Calculated properties

## Mg2AlGa3O8 (R-3m), +1.5% shear strain between [11-20] and [1-100]
DFT (PBEsol) results
energy difference ΔE with respect to the unstrained lattice: 0.673 meV/atom
shear stress: 1.408 GPa

## Tl2SeCl6 (Fm-3m)
r²SCAN+rVV10 results
EFG tensor eigenvalue Vzz for Tl: 0.00 ×10²¹ V/m²
EFG tensor eigenvalue Vzz for Se: 0.00 ×10²¹ V/m²
EFG tensor eigenvalue Vzz for Cl: 19.8 ×10²¹ V/m²
Cl quadrupolar asymmetry parameter ηQ: 0.00
unsigned quadrupole coupling constant (QCC) of Cl: 39.2 MHz
highest ν_NQR(Cl): 19.6 MHz

## CdGaSbTe (R3m), at 600 K
r²SCAN+rVV10 results
lattice contribution to the thermal conductivity along a within one grain of size 100 nm: 2.2 W/mK
lattice contribution to the thermal conductivity along b within one grain of size 100 nm: 2.2 W/mK
c-axis lattice thermal conductivity of a single 100 nm grain: 1.6 W/mK

## (NH4)4P4S8·2H2O (Pbam)
r²SCAN+rVV10 shifted to the HSE06 gap results
refractive index n (λ → ∞): 2.03
electronic contribution to the dielectric constant: 4.11
refractive index at 589 nm: 2.11
double refraction at long wavelengths: 0.115
Δn at 589 nm: 0.125
Abbe number: 16

## orthorhombic dichromium carbide (Pnnm, no. 58)
DFT (r2SCAN) results
max. atomic moment: 1.89 μ_B
magnetic polarization J: 0.00 T
absolute value of the spin polarization at EF: 0.00 %
energy of the lowest non-ferromagnetic order relative to the ferromagnetic state: -214 meV per magnetic atom

## tetragonal In2AlAs2Sb (I-4m2, no. 119)
PET-MAD-S 1.6 (machine-learned potential) results
remark: without LO-TO splitting
highest Γ-point phonon frequency: 338 cm-1

## orthorhombic silver metagermanate (P2_12_12_1, no. 19), neutral O vacancy, site 4a at 0.15 0.92 0.96, O-rich
DFT (r2SCAN) results
formation energy of the unrelaxed defect: 3.03 eV
variation of the total magnetic moment: 0.0 μ_B

## monoclinic HfGe2Si3N8 (Pm, no. 6)
SCAN results
electron band mass: 0.39 m₀

## rhombohedral Mn3VCl8 (R-3m, no. 166)
r²SCAN+U+rVV10 results
minimum V–Cl interatomic distance: 2.50 Å
minimum Mn–Cl interatomic distance: 2.53 Å

## orthorhombic ScAg7Zn5 (Imm2, no. 44)
DFT (r2SCAN) results
formation energy: -0.1 eV atom⁻¹

## orthorhombic La2Ag3 (Fdd2, no. 43)
DFT (r2SCAN) results
mean atomic volume: 26 A^3/atom

## cubic ScTaFe4 (F-43m, no. 216)
DFT (r2SCAN) results
plasma energy: 3.82 eV
root mean square (RMS) electron velocity on the Fermi surface: 3.63 ×10⁵ m/s
resistivity–mean free path product (ρλ): 12.8 ×10⁻¹⁶ Ω m²
transport spin polarization: 16 %

## orthorhombic Na2NiSnF8 (Cmmm, no. 65)
hybrid DFT (HSE06) results
calculated smallest direct band-gap energy Eg,dir: 5.00 eV
calculated SOC-corrected band gap: 4.97 eV

## orthorhombic Sc2FeNiGa4 (Amm2, no. 38)
DFT (r2SCAN) results
ρ × λ (worst axis): 23.3 ×10⁻¹⁶ Ω m²
transport spin polarization: 38 %

## Pt0.35Mo0.65S2 (R3m, no. 160), random-alloy phase
hybrid DFT (HSE06) results
remark: The cell didn't keep the structure that is given, since its atoms moved up to 1.4 Å from their sites, so its values are those of a distorted form
calculated Eg: 0.6 eV

## trigonal Mg4Zn4S7Se (P3m1, no. 156)
hybrid DFT (HSE06) results
calculated Eg: 3.1 eV

## tetragonal BaCu2O2 (I4_1/amd, no. 141), Dy-on-Cu substitution
r²SCAN with HSE06 band edges results
remark: further charges may be stable; 4f levels left out
charge-state transition level (1+/2+) referenced to the VBM: 1.69 eV
charge-state transition level (1+/2+) under the CBM: 0.89 eV
charge-state transition level (0/1+) referenced to the VBM: 2.07 eV
charge-state transition level (0/1+) under the CBM: 0.52 eV

## cubic PtAg3 (Pm-3m, no. 221), +2% uniaxial strain along [111]
DFT (r2SCAN) results
remark: doubtful: differences from other cells or methods may come from unequal k-meshes, smearings or other settings; without LO-TO splitting
highest Γ-point phonon frequency: 176 cm-1

## tetragonal Cs2CdGeO4 (I-4, no. 82)
DFT (PBEsol) results
static dielectric constant ε0: 15

## rhombohedral Tl2CaTe2 (R-3m, no. 166)
hybrid DFT (HSE06) results
calculated smallest direct band-gap energy Eg,dir: 1.70 eV
calculated SOC-corrected band gap: 0.85 eV

## tetragonal Fe3CuAl4 (P4/mmm, no. 123)
r²SCAN with spin–orbit coupling results
copper orbital moment m_orb for S ∥ c: 0.002 μ_B
local orbital moment on Cu for spin quantisation along the a axis: 0.004 μ_B

## orthorhombic HgCdS2 (Pmn2_1, no. 31)
r²SCAN+rVV10 results
electron band mass: 0.10 m₀

## tetragonal TiMn3Pt12 (P4/mmm, no. 123)
r²SCAN with spin–orbit coupling results
total spin magnetisation (μ₀M_spin): 0.68 T

## C22H40N4 (P-1)
r²SCAN+rVV10 results
average volume of carbon atoms by Bader partitioning: 8.6 Å3
average volume of hydrogen atoms by Bader partitioning: 6.5 Å3
average volume of nitrogen atoms by Bader partitioning: 14.3 Å3